DFT results

Q: What does HSEsol give for hexagonal Sn2PdTi6 (P-62m)?
A: The cell volume V (Z = 1) is 156.1 Å³.

Task: estimate the r2SCAN result for cubic Os2FeTi (Fm-3m).
Answer: cell volume V 223.5 Å³ and number of atoms in the cell 16

Q: What does r²SCAN+U give for MgFeTi4O10 (Amm2)?
A: The cell volume V is 368.3 Å³ and the number of formula units Z is 2.

Q: What does PBE give for monoclinic Al5GaAs6 (C2/m)?
A: The cell volume V is 451.3 Å³ and the number of formula units Z is 2.

Q: What does r2SCAN give for monoclinic ReTiLaNaO6 (P21)?
A: The cell volume V (Z = 2) is 238.4 Å³.

Q: What does r2SCAN give for monoclinic Cu2BeGeSe3S (Cm)?
A: The cell volume V (Z = 2) is 311.4 Å³.

Task: estimate the r2SCAN result for trigonal BaGeWO6 (P312).
Answer: cell volume V (9 atoms) 131.0 Å³ and volume per atom 14.55 Å³

Q: What does r2SCAN give for SrSn4Se2S3 (Imm2)?
A: The cell volume V is 529.6 Å³ and the number of formula units Z is 2.

Task: estimate the r²SCAN+rVV10 result for OsC3O3I2 (C2/m).
Answer: cell volume V 771.1 Å³ and number of atoms in the cell 36

Task: estimate the PBEsol result for tetragonal Al2CuTi (I-4m2).
Answer: cell volume V (8 atoms) 116.4 Å³ and volume per atom 14.55 Å³

Task: estimate the HSE06 result for orthorhombic VCs2I3F (Immm).
Answer: cell volume V (14 atoms) 526.2 Å³ and volume per atom 37.58 Å³

Task: estimate the r2SCAN result for tetragonal Al2Ir2MnCrTi2 (P-4m2).
Answer: cell volume V 110.8 Å³, number of atoms in the cell 8 and volume per atom 13.85 Å³

Task: estimate the r²SCAN+U result for monoclinic FeNi15Sr16O48 (Cm).
Answer: cell volume V (160 atoms) 1930 Å³

Task: estimate the r2SCAN result for cubic Sr6GeO8 (Fm-3m).
Answer: cell volume V (Z = 4) 1005 Å³

Task: estimate the r2SCAN result for ZnAl2S4 (Fd-3m).
Answer: cell volume V 1005 Å³, number of atoms in the cell 56 and volume per atom 17.95 Å³

Task: estimate the PBE result for cubic TiBaO3 (Pm-3m).
Answer: cell volume V (Z = 1) 65.42 Å³

Task: estimate the rev-vdW-DF2 result for tetragonal Nb5Se2 (I4/mmm).
Answer: cell volume V 262.8 Å³, number of formula units Z 2 and volume per atom 18.77 Å³

Q: What does LDA give for orthorhombic ZnSrBaF6 (Imm2)?
A: The cell volume V is 258.1 Å³ and the number of atoms in the cell is 18.

Task: estimate the PET-OMat-S (machine-learned potential) result for monoclinic Ge3C (Cm).
Answer: cell volume V (24 atoms) 419.8 Å³

Q: What does PBE+D3(BJ) give for LiF (Fm-3m)?
A: The cell volume V (8 atoms) is 64.43 Å³.

Task: estimate the r2SCAN result for TaNb7N4 (P3m1).
Answer: cell volume V 163.8 Å³ and number of formula units Z 1

Task: estimate the r2SCAN result for hexagonal Al3FeSc2 (P63/mmc).
Answer: cell volume V 205.3 Å³ and number of atoms in the cell 12

Task: estimate the PET-OMat-S+D3(BJ) (machine-learned potential) result for ScAl3N4 (Amm2).
Answer: cell volume V 188.5 Å³, number of formula units Z 2 and volume per atom 11.78 Å³

Q: What does PBEsol give for tetragonal Al3Ru2Ta (P4mm)?
A: The cell volume V (Z = 1) is 85.73 Å³.